HSE06+SOC gives electrons in CaZn2As2 (P-3m1) a Seebeck coefficient at 900 K (doping 1e+18 per cm³) of -654 μV/K, a Seebeck coefficient at 900 K (doping 1e+19 per cm³) of -457 μV/K, a Seebeck coefficient at 900 K (doping 1e+20 per cm³) of -263 μV/K and a Seebeck coefficient at 900 K (doping 1e+21 per cm³) of -97 μV/K.
HSE06+SOC predicts that electrons in TlAlCl4 (Pnma) has a Seebeck coefficient at 900 K (doping 1e+18 per cm³) of -750 μV/K, a Seebeck coefficient at 900 K (doping 1e+19 per cm³) of -552 μV/K, a Seebeck coefficient at 900 K (doping 1e+20 per cm³) of -353 μV/K and a Seebeck coefficient at 900 K (doping 1e+21 per cm³) of -148 μV/K.
HSE06+SOC predicts that holes in Ca2B2O5 (P21/c) has a Seebeck coefficient at 900 K (doping 1e+18 per cm³) of 769 μV/K, a Seebeck coefficient at 900 K (doping 1e+19 per cm³) of 571 μV/K, a Seebeck coefficient at 900 K (doping 1e+20 per cm³) of 372 μV/K and a Seebeck coefficient at 900 K (doping 1e+21 per cm³) of 168 μV/K.
HSE06+SOC gives electrons in Cu3NbSe3S (R3m) a Seebeck coefficient at 900 K (doping 1e+18 per cm³) of -738 μV/K, a Seebeck coefficient at 900 K (doping 1e+19 per cm³) of -539 μV/K, a Seebeck coefficient at 900 K (doping 1e+20 per cm³) of -342 μV/K and a Seebeck coefficient at 900 K (doping 1e+21 per cm³) of -151 μV/K.
HSE06+SOC gives holes in La3InO6 (Cmc21) a Seebeck coefficient at 900 K (doping 1e+18 per cm³) of 810 μV/K, a Seebeck coefficient at 900 K (doping 1e+19 per cm³) of 612 μV/K, a Seebeck coefficient at 900 K (doping 1e+20 per cm³) of 414 μV/K and a Seebeck coefficient at 900 K (doping 1e+21 per cm³) of 220 μV/K.
HSE06+SOC gives electrons in CaSn2O5 (P-1) a Seebeck coefficient at 900 K (doping 1e+18 per cm³) of -496 μV/K, a Seebeck coefficient at 900 K (doping 1e+19 per cm³) of -300 μV/K and a Seebeck coefficient at 900 K (doping 1e+20 per cm³) of -127 μV/K.
r2SCAN+SOC gives holes in BaTiGeO5 (C2/c) a Seebeck coefficient at 900 K (doping 1e+18 per cm³) of 874 μV/K, a Seebeck coefficient at 900 K (doping 1e+19 per cm³) of 675 μV/K, a Seebeck coefficient at 900 K (doping 1e+20 per cm³) of 477 μV/K and a Seebeck coefficient at 900 K (doping 1e+21 per cm³) of 279 μV/K.
r2SCAN+SOC gives electrons in trigonal K2GeF6 a Seebeck coefficient at 900 K (doping 1e+18 per cm³) of -583 μV/K, a Seebeck coefficient at 900 K (doping 1e+19 per cm³) of -386 μV/K, a Seebeck coefficient at 900 K (doping 1e+20 per cm³) of -197 μV/K and a Seebeck coefficient at 900 K (doping 1e+21 per cm³) of -61 μV/K.
r2SCAN+SOC gives electrons in Bi2Sn3Te2S4 (R-3m) (remark: The undoped crystal's own electrons and holes change the coefficient by 10 μV/K or more up to 10¹⁹ per cm³ at 300 K, up to 10¹⁹ at 600 K and up to 10²⁰ at 900 K, and the second set's often at heavier doping and lower temperature too. Those values, of which some even have their sign reversed, hang on the gap, and on giving electrons and holes the same relaxation time. r2SCAN usually makes a gap too narrow. HSE06 gives these bands a gap of 0.12 eV) a Seebeck coefficient at 900 K (doping 1e+18 per cm³) of 29 μV/K, a Seebeck coefficient at 900 K (doping 1e+20 per cm³) of -102 μV/K and a Seebeck coefficient at 900 K (doping 1e+21 per cm³) of -83 μV/K.
r2SCAN+SOC gives holes in BaS4O13 (C2/c) (remark: The holes are so heavy that they may hop rather than move in bands, which the calculation assumes) a Seebeck coefficient at 900 K (doping 1e+18 per cm³) of 831 μV/K, a Seebeck coefficient at 900 K (doping 1e+19 per cm³) of 633 μV/K, a Seebeck coefficient at 900 K (doping 1e+20 per cm³) of 434 μV/K and a Seebeck coefficient at 900 K (doping 1e+21 per cm³) of 233 μV/K.
r2SCAN+SOC gives electrons in Ca5P8 (C2/m) a Seebeck coefficient at 900 K (doping 1e+18 per cm³) of -678 μV/K, a Seebeck coefficient at 900 K (doping 1e+19 per cm³) of -481 μV/K, a Seebeck coefficient at 900 K (doping 1e+20 per cm³) of -285 μV/K and a Seebeck coefficient at 900 K (doping 1e+21 per cm³) of -104 μV/K.
r2SCAN+SOC gives electrons in Th(NO3)2(OH)2·2H2O (C2/c) (remark: The electrons are so heavy that they may hop rather than move in bands, which the calculation assumes) a Seebeck coefficient at 900 K (doping 1e+18 per cm³) of -783 μV/K, a Seebeck coefficient at 900 K (doping 1e+19 per cm³) of -584 μV/K, a Seebeck coefficient at 900 K (doping 1e+20 per cm³) of -386 μV/K and a Seebeck coefficient at 900 K (doping 1e+21 per cm³) of -187 μV/K.
HSE06+SOC predicts that electrons in Ca3SnTe4 (P4/mmm) has a Seebeck coefficient at 900 K (doping 1e+18 per cm³) of -504 μV/K, a Seebeck coefficient at 900 K (doping 1e+19 per cm³) of -365 μV/K, a Seebeck coefficient at 900 K (doping 1e+20 per cm³) of -193 μV/K and a Seebeck coefficient at 900 K (doping 1e+21 per cm³) of -65 μV/K.
HSE06+SOC predicts that electrons in Ruddlesden–Popper Sr3Ti2O7 (I4/mmm) has a Seebeck coefficient at 900 K (doping 1e+18 per cm³) of -643 μV/K, a Seebeck coefficient at 900 K (doping 1e+19 per cm³) of -445 μV/K, a Seebeck coefficient at 900 K (doping 1e+20 per cm³) of -249 μV/K and a Seebeck coefficient at 900 K (doping 1e+21 per cm³) of -76 μV/K.
HSE06+SOC gives holes in Na2Cu4S3 (C2/m) a Seebeck coefficient at 900 K (doping 1e+18 per cm³) of 408 μV/K, a Seebeck coefficient at 900 K (doping 1e+19 per cm³) of 427 μV/K, a Seebeck coefficient at 900 K (doping 1e+20 per cm³) of 237 μV/K and a Seebeck coefficient at 900 K (doping 1e+21 per cm³) of 68 μV/K.
HSE06+SOC predicts that electrons in Cu2ZrSe2S (C2/m) has a Seebeck coefficient at 900 K (doping 1e+18 per cm³) of -628 μV/K, a Seebeck coefficient at 900 K (doping 1e+19 per cm³) of -444 μV/K, a Seebeck coefficient at 900 K (doping 1e+20 per cm³) of -250 μV/K and a Seebeck coefficient at 900 K (doping 1e+21 per cm³) of -66 μV/K.
r2SCAN+SOC gives electrons in PbHfS3 (Pnma) a Seebeck coefficient at 900 K (doping 1e+18 per cm³) of -709 μV/K, a Seebeck coefficient at 900 K (doping 1e+19 per cm³) of -511 μV/K, a Seebeck coefficient at 900 K (doping 1e+20 per cm³) of -314 μV/K and a Seebeck coefficient at 900 K (doping 1e+21 per cm³) of -124 μV/K.
HSE06+SOC gives holes in KBO2 (R-3c) a Seebeck coefficient at 900 K (doping 1e+18 per cm³) of 782 μV/K, a Seebeck coefficient at 900 K (doping 1e+19 per cm³) of 583 μV/K, a Seebeck coefficient at 900 K (doping 1e+20 per cm³) of 385 μV/K and a Seebeck coefficient at 900 K (doping 1e+21 per cm³) of 187 μV/K.
r2SCAN+SOC predicts that electrons in marcasite FeS2 (Pnnm) (remark: The undoped crystal's own electrons and holes change the coefficient by 10 μV/K or more up to 10¹⁸ per cm³ at 900 K, and the second set's often at heavier doping and lower temperature too. Those values hang on the gap, and on giving electrons and holes the same relaxation time. r2SCAN usually makes a gap too narrow. HSE06 gives these bands a gap of 2.23 eV) has a Seebeck coefficient at 900 K (doping 1e+18 per cm³) of -790 μV/K, a Seebeck coefficient at 900 K (doping 1e+19 per cm³) of -674 μV/K, a Seebeck coefficient at 900 K (doping 1e+20 per cm³) of -476 μV/K and a Seebeck coefficient at 900 K (doping 1e+21 per cm³) of -279 μV/K.
HSE06+SOC gives electrons in BaCa2Bi2 (P-3m1) a Seebeck coefficient at 900 K (doping 1e+18 per cm³) of -664 μV/K, a Seebeck coefficient at 900 K (doping 1e+19 per cm³) of -473 μV/K, a Seebeck coefficient at 900 K (doping 1e+20 per cm³) of -277 μV/K and a Seebeck coefficient at 900 K (doping 1e+21 per cm³) of -101 μV/K.
r2SCAN+SOC gives holes in Ti3O3N2 (Cm) a Seebeck coefficient at 900 K (doping 1e+18 per cm³) of 835 μV/K, a Seebeck coefficient at 900 K (doping 1e+19 per cm³) of 637 μV/K, a Seebeck coefficient at 900 K (doping 1e+20 per cm³) of 440 μV/K and a Seebeck coefficient at 900 K (doping 1e+21 per cm³) of 249 μV/K.
HSE06+SOC gives electrons in Ca2ZnWN4 (Pmn21) a Seebeck coefficient at 900 K (doping 1e+18 per cm³) of -711 μV/K, a Seebeck coefficient at 900 K (doping 1e+19 per cm³) of -512 μV/K, a Seebeck coefficient at 900 K (doping 1e+20 per cm³) of -314 μV/K and a Seebeck coefficient at 900 K (doping 1e+21 per cm³) of -120 μV/K.
HSE06+SOC gives holes in WMo3Te2Se6 (P3m1) a Seebeck coefficient at 900 K (doping 1e+19 per cm³) of 427 μV/K, a Seebeck coefficient at 900 K (doping 1e+20 per cm³) of 269 μV/K and a Seebeck coefficient at 900 K (doping 1e+21 per cm³) of 89 μV/K.
HSE06+SOC predicts that electrons in CuAlTe2 (Pm) has a Seebeck coefficient at 900 K (doping 1e+18 per cm³) of -616 μV/K, a Seebeck coefficient at 900 K (doping 1e+19 per cm³) of -419 μV/K, a Seebeck coefficient at 900 K (doping 1e+20 per cm³) of -234 μV/K and a Seebeck coefficient at 900 K (doping 1e+21 per cm³) of -106 μV/K.